Computed values

With r2SCAN+rVV10, we obtain for CsMnCu3As2 (space group No. 62) a cell volume V of 554.1 Å³, a number of formula units Z of 4 and a volume per atom of 19.79 Å³.